Computed values

Within LDA linear response, Monte Carlo, YFe4Co8 (I4/mmm, tetragonal) (transition: Curie) is found to have a Curie temperature from linear response of 1222 K.
MgMnHg2 (Fm-3m) (transition: Curie) was studied in PBE linear response, Monte Carlo, where its Curie temperature from linear response equals 277 K.
Within PBE linear response, Monte Carlo, Sc2MnGa6 (Fm-3m) (transition: Curie) is found to have a Curie temperature from linear response of 510 K.
MnCo3C (Pm-3m, cubic) (transition: Curie) was studied in r²SCAN linear response, Monte Carlo, where its Curie temperature from linear response equals 891 K.
Mn6Pd6Ge5 (P-62m, hexagonal) (transition: Curie) was studied in PBE linear response, Monte Carlo, where its Curie temperature from linear response equals 523 K.
NaPbFe2O6 (Fm-3m, cubic) (transition: Curie) was studied in r²SCAN linear response, Monte Carlo, where its Curie temperature from linear response equals 657 K.
Within r²SCAN linear response, Monte Carlo, Ba2CrOsO6 (Fm-3m, cubic) (transition: Curie) is found to have a Curie temperature from linear response of 565 K.
Ca2CrRuO6 (P21/c) (transition: Curie) was studied in r²SCAN linear response, Monte Carlo, where its Curie temperature from linear response equals 420 K.
Within r²SCAN linear response, Monte Carlo, hexagonal manganese monoarsenide (transition: Curie) is found to have a Curie temperature from linear response of 713 K. Experimentally, it has a Curie temperature of 318 K (B8).